monoclinic Co6 Fe1 Ga3 [P21/m, #11] by DFT-r2SCAN → volume magnetization μ_0M 1.13 T, spin polarisation at the Fermi level 25 %
Ba4CaPu3O12 [C2/m] by r2SCAN+U → volume magnetization μ_0M 0.14 T
tetragonal Fr4 Np1 O5 [I4, #79] by r2SCAN+U → volume magnetization μ_0M 0.045 T
cubic Ba2 Fe1 O6 Zn1 [Fm-3m, #225] by r2SCAN+U → volume magnetization μ_0M 0.37 T, spin polarisation at the Fermi level -97 %